monoclinic CrF3·2H2O (space group P21/c, no. 14) by r2SCAN+U+rVV10 => average electron effective mass 2.20 mₑ
triclinic gadolinium zirconium oxide (Gd4Zr3O12) (space group P-1, no. 2), point defect V_O^{×}, Wyckoff 2i, x = 0.17, y = 0.43, z = 0.57, oxygen-rich growth by r2SCAN => ΔE_f 6.6 eV
Mg2Cu2Ga3 (space group C2/m) by r2SCAN => C11 138 GPa, C12 35.0 GPa, C13 49.5 GPa, C22 159 GPa, C23 69.8 GPa, C33 148 GPa
tetragonal InAl2BSb4 (space group P-4m2, no. 115) by MS-PBEl (remark: doubtful: the gap is so narrow that the bands may be crossed or inverted) => computed E_gap 0.1 eV